Calculated properties

1. rhombohedral Ga6AlP2As5 (R3m, No. 160): GFN1-xTB (tight binding) conventional cell volume (hexagonal axes) 975.6 Å³, number of formula units Z 3
2. BeVAsO6 (P1): DFT-r2SCAN unit cell volume (18 atoms) 297.4 Å³, volume per atom 16.52 Å³
3. tetragonal CdAlBS4 (I-4, No. 82): r²SCAN+rVV10 volume of the conventional unit cell (14 atoms) 267.7 Å³
4. NaAuCl2 (Amm2): DFT-PBEsol cell volume V (8 atoms) 172.7 Å³
5. triclinic Ba2Cu2Cd2Te5 (P1, No. 1): DFT-PBEsol cell volume 333.4 Å³, number of formula units Z 1
6. hexagonal EuRh4B (P6/mmm, No. 191): PBE+U volume of the conventional unit cell (Z = 2) 190.0 Å³, volume per atom 15.83 Å³
7. TaAu2Cu (P4/mmm): mBEEF unit cell volume (4 atoms) 61.62 Å³
8. monoclinic C18H10I2N2 (P21/c, No. 14): rVV10 unit cell volume 722.7 Å³, number of atoms in the cell 64, volume per atom 11.29 Å³
9. hexagonal Ba2PdBiS (P63/mmc, No. 194): DFT-r2SCAN unit cell volume (Z = 2) 326.1 Å³
10. tetragonal Ni2NH (P-4m2, No. 115): BLYP unit-cell volume 35.58 Å³, number of formula units Z 1
11. cubic SiI4 (Pa-3, No. 205): DFT (LDA) unit cell volume 1502 Å³, number of formula units Z 8
12. orthorhombic YMo4N5 (Pbcm, No. 57): DFT-r2SCAN cell volume 514.4 Å³, number of atoms in the cell 40, volume per atom 12.86 Å³
13. triclinic AlSeCl7 (P1, No. 1): r²SCAN+rVV10 unit cell volume (Z = 2) 475.6 Å³, volume per atom 26.42 Å³
14. BePbPSb (Cc): HISS unit cell volume 386.6 Å³, number of atoms in the cell 16, volume per atom 24.16 Å³
15. rhombohedral Hg4Zn3Se2Te5 (R3m, No. 160): PET-OMAD-S (machine-learned potential) cell volume V (hexagonal axes, 42 atoms) 1263 Å³
16. Mg4ZnS5 (R3m): DFT-r2SCAN unit cell volume (hexagonal axes) 661.2 Å³, number of formula units Z 3
17. rhombohedral Co3PtCu3 (R3m, No. 160): DFT-r2SCAN unit cell volume (hexagonal axes) 254.6 Å³, number of atoms in the cell 21
18. orthorhombic C2H7N3O3 (Pna21, No. 33): r²SCAN+rVV10 conventional cell volume (60 atoms) 477.6 Å³
19. orthorhombic MnI2 (Pnma, No. 62): r²SCAN+U+rVV10 conventional cell volume (12 atoms) 404.4 Å³
20. hexagonal ScHfN2 (P63/mmc, No. 194): DFT-r2SCAN cell volume 91.60 Å³, number of formula units Z 2, volume per atom 11.45 Å³
21. Ta2Ge (I4/mcm): DFT-r2SCAN cell volume V 200.8 Å³, number of atoms in the cell 12, volume per atom 16.73 Å³
22. fluorite-type CoSi2: DFT-PBEsol conventional cell volume 150.1 Å³, number of atoms in the cell 12, volume per atom 12.51 Å³
23. cubic TlPaO3 (Pm-3m, No. 221): r²SCANh cell volume (Z = 1) 83.35 Å³, volume per atom 16.67 Å³
24. orthorhombic Ga2In3As3Sb2 (Imm2, No. 44): PET-MAD-S 1.6 (machine-learned potential) volume of the unit cell (20 atoms) 571.0 Å³